Simulation summary

| crystal | space group | theory | unit-cell volume (Z = 4) [Å³] | volume per atom [Å³] |
|---|---|---|---|---|
| C26H20N2O4Se4 | C2/c | SCAN+rVV10 | 2424 | 10.82 |